At the PBEsol level, YH (yttrium monohydride) [P-3m1] shows a magnetic moment of 0.00 μB/formula unit.
At the r2SCAN level, Mn4BaSiP2 [P4/mmm] shows a magnetic moment of 0.00 μB/formula unit.
At the r2SCAN level, Ba7Sr16MgFe16N32 [Pm] shows a magnetic moment of 0.00 μB/formula unit.
According to r2SCAN, Ir2NiSc4 [R-3m] has a magnetic moment of 0.00 μB/formula unit.
According to r2SCAN+rVV10, ZnNa2H2Te [Imm2] has a magnetic moment of 0.00 μB/formula unit.
At the r2SCAN level, Zr4Co2Al5 [P2/m] shows a magnetic moment of 0.00 μB/formula unit.
At the r2SCAN level, SrBr2 (strontium bromide) [Pnnm] shows a magnetic moment of 0.00 μB/formula unit.
At the HSE06 level, cubic perovskite SRO shows a magnetic moment of 2.0 μB/formula unit.
At the r2SCAN level, CrHf3N4 [Pm-3m] (remark: another spin order may be lower) shows a magnetic moment of 3.58 μB/formula unit.
At the r2SCAN+D4 level, TiS2 (titanium disulfide) [R-3m] shows a magnetic moment of 0.00 μB/formula unit.
At the r2SCAN+rVV10 level, InPd5Se2 [I4/mmm] shows a magnetic moment of 0.00 μB/formula unit.
At the r2SCAN level, Hg2MoO4·H2O [P1] shows a magnetic moment of 0.00 μB/formula unit.
According to r2SCAN+D4, Ga2SeS [Pnma] has a magnetic moment of 0.00 μB/formula unit.
At the r2SCAN level, ZnIrNi14 [Amm2] shows a magnetic moment of 10.10 μB/formula unit.
At the r2SCAN level, Cd2Sb2O7 (cadmium pyroantimonate) [Fd-3m] shows a magnetic moment of 0.00 μB/formula unit.
According to MS0, NiPd2Co [P4/mmm] (remark: doubtful: the cell isn't fully relaxed) has a magnetic moment of 3.91 μB/formula unit.
According to r2SCAN+D3, MnCo2Ge [Fm-3m] has a magnetic moment of 5.01 μB/formula unit.
According to r2SCAN+rVV10, Cs2CdBr6 [P21/c] has a magnetic moment of 0.00 μB/formula unit.
According to HSE06, CuFeS2 (copper iron sulfide) [I-4] has a magnetic moment of 0.00 μB/formula unit.
According to r2SCAN+D3(BJ)-ATM, WVS2Se2 [P-3m1] (remark: another spin order may be lower) has a magnetic moment of 0.96 μB/formula unit.
At the LDA level, Co5MnP [P4/mmm] (remark: another spin order may be lower) shows a magnetic moment of 1.75 μB/formula unit.
At the r2SCAN+U+rVV10 level, VTl2Cl5F [I4mm] shows a magnetic moment of 0.00 μB/formula unit.
According to MS-PBEl, NpCs2I6 [Fm-3m] (remark: another spin order may be lower) has a magnetic moment of 3.00 μB/formula unit.
According to r2SCAN, Ti8CuPb7O24 [P4mm] (remark: the magnetic order is undecided) has a magnetic moment of 1.00 μB/formula unit.